At the r²SCAN+rVV10 level, a sheet of CaSb2F12 (P-1) (1 layer) shows a cleavage energy Ecl of 0.26 J/m2.
At the rVV10 level, a sheet of GaSBr (Pmn21) (2 layers) shows a cleavage energy Ecl of 0.31 J/m2.
At the r²SCAN+D3(BJ) level, a sheet of GaBNP (C2/m) (2 layers) shows a cleavage energy Ecl of 0.49 J/m2.
According to r²SCAN+D3(BJ)-ATM, a sheet of Ac2SiBr2 (P-3m1) (1 layer) has a cleavage energy Ecl of 0.17 J/m2.
According to rev-vdW-DF2, a nanosheet of monoclinic HfSn2PtSe8 (Cm) (1-layer slab) has a cleavage energy Ecl of 0.32 J/m2.
According to r²SCAN+rVV10, a sheet of NiI3 (R-3) (2 layers) has a cleavage energy Ecl of 0.25 J/m2.
According to r²SCAN+D3(BJ), a sheet of HgB2C8N8 (P-3m1) (2 layers) has a cleavage energy Ecl of 0.38 J/m2.
At the r²SCAN+D3(BJ) level, a nanosheet of rhombohedral Ag2TeCl6 (R-3) (1-layer slab) (remark: doubtful) shows a cleavage energy Ecl of 0.21 J/m2.
At the rVV10 level, a sheet of Hf3Zr2S8Te2 (Cm) (1 layer) shows a cleavage energy Ecl of 0.34 J/m2.
According to rVV10, a sheet of MgPb2I6 (C2/m) (1 layer) has a cleavage energy Ecl of 0.24 J/m2.
According to r²SCAN+D3(BJ), a sheet of RhTeBr (C2/m) (2 layers) has a cleavage energy Ecl of 0.36 J/m2.
At the DFT (LDA) level, a nanosheet of monoclinic TiMoSe4 (Cm) (number of layers: 2) shows a cleavage energy Ecl of 0.32 J/m2.
At the vdW-DF2 level, a nanosheet of rhombohedral Zr2TaSe6 (R-3) (number of layers: 2) shows a cleavage energy Ecl of 0.28 J/m2.
According to rev-vdW-DF2, a nanosheet of rhombohedral BiScTe3 (R3m) (number of layers: 2) (remark: doubtful) has a cleavage energy Ecl of 0.42 J/m2.
According to PET-OMat-S+D3(BJ) (machine-learned potential), a nanosheet of triclinic PdSe6I2 (P-1) (1-layer slab) (remark: doubtful: it relaxed to a cell whose proportions differ from the given one's by over 8%) has a cleavage energy Ecl of 0.43 J/m2.
According to rVV10, a nanosheet of rhombohedral SiSbTe3 (R-3) (1-layer slab) has a cleavage energy Ecl of 0.37 J/m2.